Computed values

protactinium vanadium oxide (PaV3O6) [R3, rhombohedral] by r2SCAN, with HSE06's ε∞ => largest squared coupling factor of the longitudinal thickness mode 1.1 %, maximum piezoelectric voltage constant g_33 32.1 mV m/N, max. harvester FoM e31,f²/ε 5.1 GPa, k²_max (thickness-shear mode) 2.7 %